When Sb replacing Te in wurtzite MgTe is calculated with r²SCAN+rVV10 with HSE06 band edges, the transition level above valence band (+3/+2) is 0.19 eV, the transition level below conduction band (+3/+2) is 3.18 eV, the transition level above valence band (+2/+1) is 0.25 eV, the transition level below conduction band (+2/+1) is 3.13 eV, the transition level above valence band (+1/0) is 0.57 eV and the transition level below conduction band (+1/0) is 2.80 eV. We ran hybrid DFT (HSE06) on an O interstitial in BaPdTeO$_6$ in P312 and found that its transition level above valence band (+1/0) is 0.95 eV and its transition level below conduction band (+1/0) is 2.37 eV. We ran hybrid DFT (HSE06) on antisite S on the Sb sublattice in InSbS$_3$ in Pnma and found that its transition level above valence band (+1/-1) is 0.96 eV and its transition level below conduction band (+1/-1) is 1.18 eV. We ran DFT (r2SCAN) on Lu replacing Hf complexed with N replacing O in m-HfO$_2$ (remark: the host may rearrange around Lu_Hf–N_O(+4); the host may rearrange around Lu_Hf–N_O(+3)) and found that its transition level above valence band (+4/+3) is -0.02 eV.